When Tl3Ce3InS8 in R-3m is calculated with r2SCAN+rVV10, the energy above hull (E_hull) is 72 meV/atom, the cohesive energy per atom is 4.60 eV per atom, the density of states at the Fermi level is 0.98 per eV per atom, the band-structure Sommerfeld coefficient γ_band is 34.8 mJ/(mol K²), the density ρ is 5.48 g/cm3 and the formation energy per atom including spin-orbit coupling is -1.412 eV per atom.
When orthorhombic Pd₄FeV in Pmmm, orthorhombic is calculated with r2SCAN meta-GGA, the energy above hull (E_hull) is 32 meV/atom, the cohesive energy per atom is 4.51 eV per atom, the density of states at the Fermi level is 0.67 per eV per atom, the band-structure Sommerfeld coefficient γ_band is 9.48 mJ/(mol K²) and the density ρ is 10.3 g/cm3.
When monoclinic Th₄SiPTe₂ in P2/m, monoclinic is calculated with r2SCAN+rVV10, the energy above hull (E_hull) is 2 meV/atom, the cohesive energy per atom is 6.18 eV per atom, the density of states at the Fermi level is 0.66 per eV per atom, the band-structure Sommerfeld coefficient γ_band is 12.48 mJ/(mol K²), the density ρ is 8.93 g/cm3 and the formation energy per atom including spin-orbit coupling is -1.330 eV per atom.
When hexagonal AlMg₅ in P-62m, hexagonal is calculated with r2SCAN meta-GGA, the energy above hull (E_hull) is 28 meV/atom, the cohesive energy per atom is 2.00 eV per atom, the density of states at the Fermi level is 0.45 per eV per atom, the band-structure Sommerfeld coefficient γ_band is 6.36 mJ/(mol K²) and the density ρ is 1.93 g/cm3.
When Fe3S in I-4 is calculated with PBEsol+DMFT, the Sommerfeld constant is 52.28 mJ/(mol K²).
We ran r2SCAN meta-GGA on Sc3Cu2Al in P4/mmm and found that its energy above hull (E_hull) is 6 meV/atom, its cohesive energy per atom is 4.26 eV per atom, its density of states at the Fermi level is 0.61 per eV per atom, its band-structure Sommerfeld coefficient γ_band is 8.70 mJ/(mol K²) and its density ρ is 4.50 g/cm3.
We ran PBEsol+DMFT on trigonal WNbCr₂N₄ in P3m1, trigonal (+0.8% isotropic strain within the (0001) plane) and found that its Sommerfeld constant is 9.928 mJ/(mol K²).
We ran r2SCAN meta-GGA on orthorhombic NpNa₃O₄ in Fmmm, orthorhombic and found that its vibrational entropy S_vib at T = 50 K is 14.4 J/(mol K), its vibrational entropy S_vib at T = 100 K is 49.6 J/(mol K), its vibrational entropy S_vib at T = 200 K is 126.4 J/(mol K), its vibrational entropy S_vib at T = 298 K is 189.6 J/(mol K), its vibrational entropy S_vib at T = 600 K is 316.0 J/(mol K) and its vibrational entropy S_vib at T = 1000 K is 415.2 J/(mol K).
When cubic AgPdSc₂ in Fm-3m, cubic is calculated with DFT (PBEsol), the lowest ω_opt(Γ) (< 0 if imaginary) is 66.71 1/cm, the average linear CTE at 300 K is 14.40 ppm/K, the Grüneisen parameter at 300 K is 2.106, the isobaric heat capacity at 300 K is 100.72 J/(mol K) and the entropy (298.15 K) is 165.12 J/(mol K).
When monoclinic Al₂Zn₂Cu₅ in C2/m, monoclinic is calculated with r2SCAN meta-GGA, the energy above hull (E_hull) is 32 meV/atom, the cohesive energy per atom is 3.45 eV per atom, the density of states at the Fermi level is 0.20 per eV per atom, the band-structure Sommerfeld coefficient γ_band is 4.32 mJ/(mol K²) and the density ρ is 7.42 g/cm3.
When L11 PdPt in R-3m, rhombohedral is calculated with r2SCAN meta-GGA, the entropy (298.15 K) is 78.76 J/(mol K).
We ran r2SCAN+U on tetragonal MoGaO₄ in I4₁md, tetragonal and found that its isochoric molar heat capacity at 50 K is 10.2 J/(mol K), its isochoric molar heat capacity at 100 K is 38.4 J/(mol K), its isochoric molar heat capacity at 200 K is 84.0 J/(mol K), its isochoric molar heat capacity at 298 K is 109.8 J/(mol K), its isochoric molar heat capacity at 600 K is 136.8 J/(mol K) and its isochoric molar heat capacity at 1000 K is 144.6 J/(mol K).
We ran r2SCAN meta-GGA on trigonal TiHfC in P3m1, trigonal and found that its energy above hull (E_hull) is 89 meV/atom, its cohesive energy per atom is 6.90 eV per atom, its density of states at the Fermi level is 0.58 per eV per atom, its band-structure Sommerfeld coefficient γ_band is 4.11 mJ/(mol K²), its density ρ is 8.85 g/cm3 and its formation energy per atom including spin-orbit coupling is -0.683 eV per atom.
When monoclinic Bi₂IrMg₈ in C2/m, monoclinic is calculated with r2SCAN meta-GGA, the energy above hull (E_hull) is 88 meV/atom, the cohesive energy per atom is 2.51 eV per atom, the density of states at the Fermi level is 0.33 per eV per atom, the band-structure Sommerfeld coefficient γ_band is 8.6 mJ/(mol K²), the density ρ is 5.34 g/cm3 and the formation energy per atom including spin-orbit coupling is -0.183 eV per atom.
When orthorhombic VCrFrF₆ in Imma, orthorhombic is calculated with r2SCAN+U, the energy above hull (E_hull) is 0.0 meV/atom, the density of states at the Fermi level is 0.16 per eV per atom, the band-structure Sommerfeld coefficient γ_band is 3.33 mJ/(mol K²), the density ρ is 5.07 g/cm3 and the formation energy per atom including spin-orbit coupling is -3.099 eV per atom.
We ran r2SCAN+rVV10 on hexagonal PdLaSb in P6₃/mmc, hexagonal and found that its energy above hull (E_hull) is 6 meV/atom, its cohesive energy per atom is 5.08 eV per atom, its density of states at the Fermi level is 0.19 per eV per atom, its band-structure Sommerfeld coefficient γ_band is 1.32 mJ/(mol K²), its density ρ is 8.06 g/cm3 and its formation energy per atom including spin-orbit coupling is -1.256 eV per atom.